DFT results

- NbCuGeSi in P4/nmm: r²SCAN C11 285 GPa, C12 111 GPa, C13 102 GPa, C33 253 GPa, C44 106 GPa, C66 123 GPa
- Ta$_{6}$PtSb in Pm$\bar{3}$: r²SCAN C11 393 GPa, C12 127 GPa, C44 51.9 GPa
- strontium zinc oxide in P3$_{1}$21: r²SCAN C11 153 GPa, C12 94.4 GPa, C13 74.8 GPa, C33 137 GPa, C44 35.1 GPa, C14 2.6 GPa
- Mg$_{2}$GaGe in P2$_{1}$/m: r²SCAN C44 28.8 GPa, C55 30.5 GPa, C66 48.6 GPa, C15 -14.5 GPa, C25 -11.1 GPa, C35 8.3 GPa